Computed values

r²SCAN+U gives Cr2MnO6Sn [R3] a m(Mn) of -4.15 μB.

r²SCAN+rVV10 and r²SCAN predicts that AsSe2 [C2] has a Raman shift of the strongest line of 108 cm-1, an area fraction of the most intense Raman line in per cent of 18, a differential Raman cross section per unit volume of the strongest line of 16000 ×10⁻⁹ per cm per sr, a Raman scattering efficiency dS/dΩ summed over all modes of 89000 ×10⁻⁹ per cm per sr and an average electronic dielectric constant of 10.05.

r²SCAN gives Au2La2Si3 [Cmcm] an avg. Bader charge (La) of 1.49 e, an avg. Bader charge (Au) of -0.83 e and an avg. Bader charge (Si) of -0.44 e.

HSE predicts that a neutral In vacancy (site 2 of 4) in In4Ga3As2Sb5 [P1] (28-atom cell) has a DOS near E_F (about ±0.4 eV) of 0.380 states/eV per atom.

r²SCAN+U gives CoIrAsO6 [P-31c] a vibrational contribution to the free energy at 50 K of 73 meV/atom, a vibrational contribution to the free energy at 100 K of 72 meV/atom, a vibrational contribution to the free energy at 200 K of 64 meV/atom, a vibrational contribution to the free energy at 298 K of 50 meV/atom, a vibrational contribution to the free energy at 600 K of -28 meV/atom and a vibrational contribution to the free energy at 1000 K of -186 meV/atom.

r²SCAN gives GeNdPd2 [Pnma] a Nd 5d projected DOS at the Fermi level (states/eV per Nd atom) of 0.54, a Pd 4d projected DOS at the Fermi level (states/eV per Pd atom) of 0.19, a Ge 4s projected DOS at the Fermi level (states/eV per Ge atom) of 0.019 and a Ge 4p projected DOS at the Fermi level (states/eV per Ge atom) of 0.42.

r²SCAN gives AuHf6In [Pm-3] a lightness (L*) of 85, a redness (a*) of -1, a b* value of 8 and a CIELAB chroma C* of 8.

r²SCAN predicts that MnPt3Sn4Sr2 [P-4m2] has a N(E_F) with SOC of 0.43 per eV per atom.

r²SCAN gives Y4NiAg [F-43m] an electron count per formula unit in the interstitial region of 0.42.

r²SCAN predicts that CaLa4N4 [I4/m] has a K_0 of 82 GPa.

r²SCAN gives LiNaO4Se [I-4] an energy above the ground-state hull of 34 meV/atom, an atomization energy per atom of 3.86 eV per atom and a density ρ of 2.78 g/cm3.

r²SCAN+U gives Ba2O6WZr [I4/mmm] an average electron effective mass of 0.58 m₀.

PET-OMat-S (machine-learned potential) gives Y5InN6 [P2/m] (+0.8% biaxial strain in the (010) plane) a volume per atom of 14.6 A^3/atom.

r²SCAN predicts that the 193Ir Mössbauer parameters of InIr4Ti5 [P4/mmm] has an average isomer shift relative to Ir metal of 1.30 mm/s.

r²SCAN gives Sr2NiPdAl4 [Amm2] a stiffness coefficient c11 of 118 GPa, a stiffness coefficient c12 of 46.0 GPa, a stiffness coefficient c13 of 32.8 GPa, a stiffness coefficient c22 of 142 GPa, a stiffness coefficient c23 of 26.6 GPa and a stiffness coefficient c33 of 78.0 GPa.

r²SCAN+U predicts that A-site-ordered perovskite Cu3EuFe4O12 has a m(O) of 0.00 μB.

r²SCAN+rVV10 predicts that S3Ta [C2/m] has a heat of formation of -0.95 eV per atom.

r²SCAN+U predicts that the V(P)[0] defect in Mn3O8P2 [P2_1/c] (under phosphorus-rich conditions) has a formation energy before relaxation of 15.71 eV and a net magnetic moment change Δμ of -1 μB.

r²SCAN+rVV10 gives Fm-3m Ag(100) on Cmce Ba2PdF6(100) (remark: this method failed a lab check: work of separation) an ideal work of separation of 0.533 J/m2.

r²SCAN+U+rVV10 predicts that RbMnI2Br [I4cm] has a calculated bandgap energy of 3.15 eV.

r²SCAN with HSE06 band edges predicts that the V(Si) defect in breyite (CaO3Si) (Wyckoff 2i, at 0.27 0.77 0.98 in direct coordinates) (remark: further charges may be stable) has an emission bandwidth at room temperature for hole capture by a center of charge -2 of 0.83 eV.

r²SCAN predicts that BaNi2Ge [Pmmn] has a spectral reflectance R(λ) at 450 nm of 45 %, a spectral reflectance R(λ) at 550 nm of 51 %, a spectral reflectance R(λ) at 633 nm of 54 % and a spectral reflectance R(λ) at 650 nm of 54 %.

r²SCAN gives the (100) surface of TaW3 [Fm-3m] (outermost layer half a plane of W, subsurface TaW) a direction-averaged surface stress (tensile positive) of 2.9 N/m.

r²SCAN+SOC gives CuFeZr2 [Fm-3m] an orbital magnetic moment of zirconium with spins along the a axis of -0.012 μB, an orbital magnetic moment of iron with spins along the a axis of 0.027 μB and an orbital magnetic moment of copper with spins along the a axis of 0.005 μB.